* AgYBaTe3 [Cmcm]: PET-OMAD-S (machine-learned potential) cell volume V 746.2 Å³, number of atoms in the cell 24
* IrNbAlTe5 [P1]: r2SCAN+rVV10 unit cell volume 1375 Å³, number of formula units Z 6